DFT (r2SCAN) gives Ga3 Mn2 (P4/m, #83) a bulk modulus K of 90 GPa. hybrid DFT (HSE06) gives the (100) surface of Ti5MoCu2 (I4/mmm) (8.9 Å film) (remark: doubtful: it includes the strain energy of another functional's geometry) a γ_surf of 2.02 J m-2. DFT (r2SCAN) gives Ga2 Pd1 Rh3 (Pmc2₁, #26) a spectral width of the indefinite-permittivity range of 0.00 eV and an average interband contribution to Im(ε) in the 800–2500 nm range of 58. r2SCAN+rVV10 with HSE06 band edges gives the CaS(100)/ZnIn₂Se₄(001) interface, fit 2 a VBM of CaS relative to ZnIn₂Se₄ of -0.848 eV and a CBM of CaS relative to ZnIn₂Se₄ of 0.731 eV. r2SCAN + spin-orbit coupling predicts that Cd1 Hg2 S2 Se1 (Cmc2₁, #36) (remark: The undoped crystal's own electrons and holes change the coefficient by 10 μV/K or more up to 10¹⁹ per cm³ at 600 K and up to 10²⁰ at 900 K, and the second set's often at heavier doping and lower temperature too. Those values, of which some even have their sign reversed, hang on the gap, and on giving electrons and holes the same relaxation time. r2SCAN usually makes a gap too narrow. HSE06 gives these bands a gap of 0.79 eV) has a σcc/τ at zero doping and T = 300 K of 0.0075 ×10¹⁸ per Ω m s, a σcc/τ at zero doping and T = 600 K of 0.27 ×10¹⁸ per Ω m s and a σcc/τ at zero doping and T = 900 K of 1.0 ×10¹⁸ per Ω m s. hybrid DFT (HSE06) predicts that Br4 Cl2 Rb2 Ru1 (C2/m, #12) has a computed energy gap of 1.73 eV. r2SCAN+rVV10 gives K1 P2 Po1 (P2₁/m, #11) an average net Bader charge per K atom of 0.79 e, an average net Bader charge per P atom of -0.16 e and an average net Bader charge per Po atom of -0.46 e. r2SCAN+rVV10 gives Cu(001) in contact with HfC(110) (rock salt type) an interfacial distance of 1.89 angstrom.